[DFT-r2SCAN] MgZr3N (space group No. 221): SC gap = 0.034 meV, London penetration depth λ_L = 62 nm, coherence length ξ = 2100 nm, renormalized Sommerfeld coefficient γ_0(1 + λ_ep) = 7.4 mJ/(K² mol of formula units), total density of states at E_F (spin up + spin down) = 0.45 per eV per atom, ω_p = 3.7 eV